First-principles data

Calculations on tetragonal MgZn2Te3 (space group I-4m2) with r2SCAN with spin-orbit coupling yield a coefficient of the k-linear term in the conduction-band-edge spin splitting calculated with r2SCAN of 0.06 eV Å, a Rashba contribution to the spin texture at the conduction band edge (r2SCAN) of 0.00 %, a uniaxial spin fraction at the CB edge (r2SCAN) of 50 %, an overall single-axis fraction of the CBM spin texture (r2SCAN) of 50 % and a valley splitting at the valence band maximum (r2SCAN) of 0.000 meV.